Calculated properties

Sr2Cr3O5 (Cmmm)
functional: DFT (r2SCAN)
volume of the unit cell (Z = 2): 281.8 Å³

HfMo3N4 (P2/m)
functional: BLYP
volume of the conventional unit cell: 88.28 Å³
number of formula units Z: 1
volume per atom: 11.03 Å³

Sc5FeTe6 (P-31m)
functional: DFT (r2SCAN)
unit-cell volume (12 atoms): 302.7 Å³
volume per atom: 25.23 Å³

Hf2V3Os (R-3m)
functional: MACE-MPA-0 (machine-learned potential)
unit cell volume (hexagonal axes): 292.7 Å³
number of atoms in the cell: 18

K3NdSb2O6 (P-3)
functional: DFT (r2SCAN)
cell volume: 234.6 Å³
number of formula units Z: 1

Ta3CoPd2Ge3 (Amm2)
functional: DFT (PBEsol)
unit cell volume (Z = 2): 268.5 Å³
volume per atom: 14.91 Å³

6R-CaSi2 (R-3m)
functional: SevenNet-l3i5 (machine-learned potential)
conventional cell volume (hexagonal axes, Z = 6): 396.8 Å³

NaAg3SiSe4 (P-43m)
functional: MS1
unit cell volume: 266.8 Å³
number of atoms in the cell: 9

LiAgZnGeTe4 (I-4)
functional: PBEsol+U
conventional cell volume (16 atoms): 463.7 Å³

MgRh6Si4 (P-6m2)
functional: BLYP
unit cell volume (Z = 1): 165.1 Å³

Sm2O3 (Ia-3)
functional: DFT (r2SCAN)
unit cell volume: 1307 Å³
number of atoms in the cell: 80

KPtNpS3 (Cmcm)
functional: DFT (r2SCAN)
cell volume (Z = 4): 571.7 Å³

Ga2Al2PN3 (R3m)
functional: DFT (LDA)
cell volume V (hexagonal axes, Z = 3): 301.2 Å³

Co8BN (P-42m)
functional: PET-OMat-S (machine-learned potential)
volume of the unit cell (10 atoms): 106.4 Å³

CuSnO2 (P4mm)
functional: DFT (LDA)
volume of the unit cell: 59.57 Å³
number of formula units Z: 1
volume per atom: 14.89 Å³

MgAl2H8 (P-3m1)
functional: PBEsol+D3(BJ)
cell volume V: 126.9 Å³
number of atoms in the cell: 11

Al6S2OSe6 (Imm2)
functional: DFT (PBEsol)
unit cell volume (30 atoms): 700.0 Å³

Ga4P3Sb (Amm2)
functional: PET-OMat-S+D3(BJ) (machine-learned potential)
unit cell volume: 355.3 Å³
number of formula units Z: 2
volume per atom: 22.20 Å³

ThNiIn (P-62m)
functional: DFT (PBEsol)
unit-cell volume (Z = 3): 186.9 Å³
volume per atom: 20.77 Å³

SnSi3Ge4 (P-43m)
functional: PW91
unit-cell volume (8 atoms): 194.4 Å³

CdTe (P63/mmc)
functional: MACE-MPA-0 (machine-learned potential)
cell volume: 116.2 Å³
number of atoms in the cell: 4

TiWC (P3m1)
functional: PET-MAD-S 1.6 (machine-learned potential)
conventional cell volume: 37.34 Å³
number of formula units Z: 1
volume per atom: 12.45 Å³

TiP2O7 (P21/c)
functional: DFT (r2SCAN)
unit cell volume: 516.0 Å³
number of formula units Z: 4

NaPdUSe3 (Cmcm)
functional: DFT (r2SCAN)
conventional cell volume (24 atoms): 579.6 Å³
volume per atom: 24.15 Å³

AgIn8 (I4/mmm)
functional: DFT (r2SCAN)
cell volume (Z = 2): 448.2 Å³

GdZnGa (P63/mmc)
functional: DFT (r2SCAN)
volume of the unit cell (Z = 2): 122.8 Å³

Mn2IrCo2PdGa2 (Fmm2)
functional: DFT (PBEsol)
unit-cell volume: 815.3 Å³
number of atoms in the cell: 64

Na2MnH2O (P21/c)
functional: DFT (r2SCAN)
volume of the conventional unit cell: 289.0 Å³
number of atoms in the cell: 24

V2CN (P4/mmm)
functional: PET-OMat-S (machine-learned potential)
unit cell volume: 35.56 Å³
number of formula units Z: 1

LiMnO2 (P2/c)
functional: SevenNet-0 (machine-learned potential)
volume of the unit cell: 77.77 Å³
number of atoms in the cell: 8

calcite-type FeBO3 (R-3c)
functional: revTPSS
cell volume V (hexagonal axes): 269.4 Å³
number of formula units Z: 6

Mg2LaZn2Sn2 (R-3m)
functional: DFT (r2SCAN)
unit cell volume (hexagonal axes, Z = 3): 480.3 Å³
volume per atom: 22.87 Å³